DFT results

1. Hf2MoPd (P4/mmm, no. 123): DFT-r2SCAN interband ε2 (0.5 eV) 58, interband ε2 (0.75 eV) 48, interband ε2 (1 eV) 37, interband ε2 (1.25 eV) 28, interband ε2 (1.5 eV) 22, interband ε2 (2 eV) 22